DFT results

Calculations on trigonal Sn₂MnSr₃O₉ (space group P3̄m1, No. 164) with r2SCAN+U yield a Weiss constant θ of -24 K.
With r2SCAN, we obtain for trigonal Cr₂GdCsO₈ (space group P3̄m1, No. 164) a Weiss constant θ of -2.4 K.
Calculations on orthorhombic AlCaBa₂Ge₂ (space group Ibam, No. 72) with r2SCAN yield a Weiss constant θ of 132 K.
Calculations on trigonal VYRbCl₆ (space group P3̄1c, No. 163) with r2SCAN+U+rVV10 yield a Weiss constant θ of 0.96 K.
Calculations on Mn3(AsO4)2 (space group P21/c) with r2SCAN+U yield a Weiss constant θ of -45 K.
With r2SCAN+U, we obtain for trigonal AlFeAg₂O₄ (space group P3̄m1, No. 164) a Weiss constant θ of 0.17 K.
With r2SCAN, we obtain for trigonal CrLuPoO₆ (space group P3̄1c, No. 163) a Weiss constant θ of -522 K.
With r2SCAN+U, we obtain for monoclinic WCaF₅ (space group C2/c, No. 15) a Weiss constant θ of -7.8 K.
Calculations on BaCuTiS3 (space group Cmcm) with r2SCAN yield a Weiss constant θ of 12 K.
With r2SCAN+U, we obtain for LiTlNiF6 (space group P42nm) a Weiss constant θ of -2.4 K.
Calculations on monoclinic RuPtYBa₃O₉ (space group C2/m, No. 12) with r2SCAN yield a Weiss constant θ of -177 K.
With r2SCAN+U+rVV10, we obtain for monoclinic MnHgTl₂Cl₆ (space group C2/m, No. 12) a Weiss constant θ of -89 K.
Calculations on tetragonal AuCo₂Nb₂ (space group P4/mbm, No. 127) with r2SCAN yield a Weiss constant θ of -85 K.
Calculations on monoclinic C₁₄H₁₂MnN₂O₆ (space group P2₁/c, No. 14) with r2SCAN+rVV10 yield a Weiss constant θ of -29 K.
With r2SCAN, we obtain for rhombohedral Ir₃Ni (space group R3̄m, No. 166) a Weiss constant θ of 225 K.
Calculations on FeScO3 (space group P63/mmc) with r2SCAN yield a Weiss constant θ of -1310 K.
With r2SCAN, we obtain for cubic Fe₄CdCu₃O₁₂ (space group Im3̄, No. 204) a Weiss constant θ of -296 K.
Calculations on monoclinic MnP₂O₆ (space group C2/c, No. 15) with r2SCAN+U yield a Weiss constant θ of -8.5 K.
Calculations on BaCr2O4 (space group Pmmn) with r2SCAN+U yield a Weiss constant θ of -126 K.
With r2SCAN+U, we obtain for FeO(SO4) (space group C2/c) a Weiss constant θ of 6.9 K.
With r2SCAN, we obtain for β-Al₉Mn₃Si a Weiss constant θ of 561 K.
With r2SCAN+U+rVV10, we obtain for monoclinic Mn₂TlLiBr₆ (space group C2/c, No. 15) a Weiss constant θ of -53 K.
With r2SCAN+U, we obtain for orthorhombic MnGeO₄ (space group Cmmm, No. 65) a Weiss constant θ of -24 K.
With r2SCAN+U+rVV10, we obtain for monoclinic CoNaRbI₄ (space group P2₁/m, No. 11) a Weiss constant θ of -10 K.